First-principles data

Calculations on ScPd2Ag (P4/mmm, tetragonal) with hybrid DFT (HSE06) yield an electronic density of states near the Fermi level (within about 0.2 eV) of 0.212 states/eV per atom and an average electron speed at the Fermi level of 3.749 10⁵ m/s.
With PET-OMat-S (machine-learned potential), we obtain for Ge2SiC (P-4m2) (+1.5% uniaxial strain along [110]) an average volume per atom of 17 A^3/atom.
With rev-vdW-DF2, we obtain for VSn2S4Se2 (P-3m1, trigonal) an average volume per atom of 22 A^3/atom.
Calculations on HoNiGe3 (Cmmm) with DFT (r2SCAN) yield a L* value of 79, an a* value of 0.00, a CIELAB yellow-blue coordinate b* of 4 and a chroma in the CIE L*a*b* colour space of 4.
Calculations on Cd0.4375Hg0.5625Te/Zn0.5Mg0.5Se0.125Te0.875 on a (001) Zn0.0625Mg0.9375Te substrate with HSE06 with spin–orbit coupling yield a conduction band offset (Zn0.5Mg0.5Se0.125Te0.875 relative to Cd0.4375Hg0.5625Te) of 1.282 eV, a valence band offset (Cd0.4375Hg0.5625Te relative to Zn0.5Mg0.5Se0.125Te0.875) of 0.593 eV, a calculated band gap of Cd0.4375Hg0.5625Te of 0.297 eV and a calculated band gap of Zn0.5Mg0.5Se0.125Te0.875 of 2.172 eV.
Calculations on Cs2Sc2PaSe6 (C2/m, monoclinic) with r²SCAN+rVV10 yield an electron effective mass mn* (density of states) of 1.5 m_0, a NC (300 K) of 4.7e+19 cm^-3, an energy separation to the next conduction band of the same spin of 0.10 eV, an opposite-spin CB edge relative to the overall CB minimum of 0.08 eV, an effective hole mass for density of states calculations of 13 m_0 and a valence band effective density of states Nv at 300 K of 1.2e+21 cm^-3.
With hybrid DFT (HSE06), we obtain for Sc substituting for Mg in MgTe (F-43m, cubic) an ε(+1/0) − Ev of 2.34 eV and an Ec − ε(+1/0) of 0.99 eV.
Calculations on CoCuIn (I4mm) (at 4 GPa) with MACE-MPA-0 (machine-learned potential) yield an average volume per atom of 14 A^3/atom.
Calculations on In substituting for B (next to 1 F and 3 O) in BiB2O4F (P3_2, trigonal) (site fraction 1/6) with TM (remark: doubtful: it includes the strain energy of another functional's geometry) yield a substitution energy of 3.5 eV.
Calculations on Lu3TaO7 (C2221) with DFT (r2SCAN) yield a bulk modulus of 160 GPa.
Calculations on RbPuVCl6 (P-31c, trigonal) with hybrid DFT (HSE06) yield a max abs(m) in Pu atomic spheres of 4.70 μ_B and a max abs(m) in V atomic spheres of 2.50 μ_B.
Calculations on Sc2HfNi9 (P63/mmc) with DFT (r2SCAN) yield a saturation magnetization of 0.072 T and a spin polarization of the density of states at the Fermi level of -27 %.
With DFT (r2SCAN), we obtain for the (110) surface plane of Na2CaMg3Al2S8 (P1, triclinic) a surface formation energy of 0.5 J/m^2.
Calculations on FrPb2Cl5 (I4/mcm) with r²SCAN shifted to the HSE06 gap with spin–orbit coupling yield an index of refraction at 589 nm for light polarized perpendicular to the c-axis of 2.14 and an index of refraction along c at a wavelength of 589 nm of 2.05.
With r²SCAN+U, we obtain for Na2MgGeO4 (P2/m, monoclinic) a formation energy from the elements of -2.2 eV/atom.
Calculations on C10H16CdN2O4S4 (P-1, triclinic) with r²SCAN+rVV10 yield a 2p orbital population per N atom (occupied states) of 3.8, an occupied N 2p band center relative to the valence band maximum of -3.20 eV, a 1s orbital population per H atom (occupied states) of 0.7, an occupied H 1s band center relative to the valence band maximum of -5.11 eV, a 4d orbital population per Cd atom (occupied states) of 10 and an occupied Cd 4d band center relative to the valence band maximum of -6.91 eV.